First-principles data

DFT-r2SCAN run on sodium tellurate in P21/c, monoclinic finished: electrons per atom (filled shells, Te 5s) = 0.7, band centre from the valence band top (filled shells, Te 5s) = -9.23 eV, electrons per atom (filled shells, Te 5p) = 1.3, band centre from the valence band top (filled shells, Te 5p) = -5.04 eV, electrons per atom (filled shells, O 2p) = 5.1, band centre from the valence band top (filled shells, O 2p) = -2.07 eV
DFT-r2SCAN run on Na-Cd-Tl compound Na4CdTl3 in P-4m2, tetragonal finished: electrons per atom (filled shells, Cd 4d) = 10, band centre from the Fermi level (filled shells, Cd 4d) = -9.07 eV, electrons per atom (filled shells, Tl 6s) = 1.6, band centre from the Fermi level (filled shells, Tl 6s) = -6.47 eV, electrons per atom (filled shells, Tl 6p) = 2.5, band centre from the Fermi level (filled shells, Tl 6p) = -1.90 eV
DFT-r2SCAN run on Ru2CuAl3 in Cmmm finished: electrons per atom (filled shells, Ru 4d) = 7.7, band centre from the Fermi level (filled shells, Ru 4d) = -2.77 eV, electrons per atom (filled shells, Cu 3d) = 9.7, band centre from the Fermi level (filled shells, Cu 3d) = -4.06 eV, electrons per atom (filled shells, Al 3p) = 2.1, band centre from the Fermi level (filled shells, Al 3p) = -4.42 eV
r²SCAN+rVV10 run on C5H7ClN2NiO4 in Pna21, orthorhombic finished: electrons per atom (filled shells, N 2p) = 3.2, band centre from the valence band top (filled shells, N 2p) = -5.40 eV, electrons per atom (filled shells, H 1s) = 0.5, band centre from the valence band top (filled shells, H 1s) = -7.10 eV, electrons per atom (filled shells, Cl 3p) = 5.6, band centre from the valence band top (filled shells, Cl 3p) = -1.96 eV